DFT results

[DFT (r2SCAN)] Y5Mn2C7 (Cmmm): mean net atomic charge of Y from Bader analysis = 1.75 e, mean net atomic charge of Mn from Bader analysis = 0.77 e, mean net atomic charge of C from Bader analysis = -1.47 e
[DFT (r2SCAN)] AgF5Zr (Immm, #71): mean net atomic charge of Ag from Bader analysis = 0.84 e, mean net atomic charge of Zr from Bader analysis = 2.88 e, mean net atomic charge of F from Bader analysis = -0.75 e
[r²SCAN+rVV10] InPS4 (P21/c, #14): mean net atomic charge of In from Bader analysis = 1.38 e, mean net atomic charge of P from Bader analysis = 1.49 e, mean net atomic charge of S from Bader analysis = -0.72 e
[DFT (r2SCAN)] Ti4Ta2Ge5 (Ibam): mean net atomic charge of Ti from Bader analysis = 1.25 e, mean net atomic charge of Ta from Bader analysis = 0.70 e, mean net atomic charge of Ge from Bader analysis = -1.28 e
[DFT (r2SCAN)] NbRe (Pm-3m, #221): mean net atomic charge of Nb from Bader analysis = 1.15 e, mean net atomic charge of Re from Bader analysis = -1.15 e
[r²SCAN+rVV10] Ag5Br4F2 (C2/m, #12): mean net atomic charge of Ag from Bader analysis = 0.61 e, mean net atomic charge of Br from Bader analysis = -0.41 e, mean net atomic charge of F from Bader analysis = -0.71 e
[r²SCAN+rVV10] ScInS3 (Cmc21): mean net atomic charge of Sc from Bader analysis = 1.90 e, mean net atomic charge of In from Bader analysis = 1.34 e, mean net atomic charge of S from Bader analysis = -1.08 e
[DFT (r2SCAN)] Ba3Nb16O23 (Cmmm, #65): mean net atomic charge of Ba from Bader analysis = 1.62 e, mean net atomic charge of Nb from Bader analysis = 1.58 e, mean net atomic charge of O from Bader analysis = -1.31 e
[DFT (r2SCAN)] AgBi2Pd8 (Immm, #71): mean net atomic charge of Pd from Bader analysis = -0.18 e, mean net atomic charge of Ag from Bader analysis = 0.12 e, mean net atomic charge of Bi from Bader analysis = 0.65 e
[r²SCAN+rVV10] As2MnSr2 (Cmc21, #36): mean net atomic charge of Sr from Bader analysis = 1.40 e, mean net atomic charge of Mn from Bader analysis = 0.74 e, mean net atomic charge of As from Bader analysis = -1.77 e
[DFT (r2SCAN)] O2SbSrTe (Cmcm, #63): mean net atomic charge of Sr from Bader analysis = 1.59 e, mean net atomic charge of Sb from Bader analysis = 1.84 e, mean net atomic charge of O from Bader analysis = -1.36 e, mean net atomic charge of Te from Bader analysis = -0.72 e
[DFT (r2SCAN)] Ge3IrSc3 (Cmcm, #63): mean net atomic charge of Sc from Bader analysis = 1.53 e, mean net atomic charge of Ir from Bader analysis = -1.52 e, mean net atomic charge of Ge from Bader analysis = -1.03 e